Calculated properties

We ran r2SCAN meta-GGA on AuPt2RhBa8 (space group P2/m) (remark: metallic, and in good metals electrons carry most of the heat) and found that its ratio of bulk modulus to shear modulus is 2.31, its longitudinal sound velocity is 2.54 km s⁻¹, its transverse elastic wave velocity vt is 1.33 km s⁻¹, its Debye velocity is 1.49 km s⁻¹, its Debye temperature is 125 K and its minimum phonon thermal conductivity is 0.23 W/m-K.

We ran r²SCAN+rVV10 on amorphous Ti92Nb8 oxide (remark: a learned potential made the glass) and found that its harmonic cV at 100 K is 0.234 J g⁻¹ K⁻¹, its harmonic cV at 150 K is 0.382 J g⁻¹ K⁻¹, its harmonic cV at 200 K is 0.500 J g⁻¹ K⁻¹, its harmonic cV at 250 K is 0.590 J g⁻¹ K⁻¹, its harmonic cV at 300 K is 0.656 J g⁻¹ K⁻¹ and its harmonic cV at 400 K is 0.742 J g⁻¹ K⁻¹.

When Ni4V2ZrAs4 (space group Pm) is calculated with r2SCAN meta-GGA, the EFG tensor eigenvalue Vzz for Zr is -4.98 ×10²¹ V/m², the asymmetry parameter of the electric field gradient at Zr is 0.85, the magnitude of the Zr quadrupole coupling constant is 21.2 MHz and the max. NQR freq. (Zr) is 5.74 MHz.

When FePd4Cu5 (space group P4/mmm) is calculated with r2SCAN meta-GGA, the net spin moment is 0.35 μB/atom.

We ran PET-MAD-S 1.6+D3(BJ) (machine-learned potential) on Al2Ag2TeSe3 (space group C2) and found that its G_VRH is 16.44 GPa, its VRH Young's modulus is 44.77 GPa, its Γ-point frequency of the computational cell's topmost phonon branch is 353.3 cm⁻¹, its alloy formation enthalpy from the I-42d parent compounds AgAlTe2 and AgAlSe2 is 9.071 meV per atom, its Hill-averaged Poisson ratio is 0.362 and its polycrystalline longitudinal sound velocity is 3.838 km s⁻¹.

We ran r2SCAN meta-GGA on Al4Ga2Ba3 (space group P-6m2) and found that its n(Ba 5p) per atom summed over filled states is 6.0, its centre of gravity of the occupied Ba 5p states with respect to the Fermi energy is -13.80 eV, its n(Ga 4s) per atom summed over filled states is 1.2, its centre of gravity of the occupied Ga 4s states with respect to the Fermi energy is -6.23 eV, its n(Ga 4p) per atom summed over filled states is 2.6 and its centre of gravity of the occupied Ga 4p states with respect to the Fermi energy is -1.94 eV.

When a film of CuAlSe2(101) on Cu3TaTe4(110) is calculated with r²SCAN+rVV10 with HSE06 band edges, the valence band step from Cu3TaTe4 to CuAlSe2 is -0.24 eV and the conduction band step from Cu3TaTe4 to CuAlSe2 is 0.43 eV.

We ran r2SCAN meta-GGA on SnCd2Sr3Ge (space group Imm2) and found that its formation energy is -0.56 eV atom⁻¹.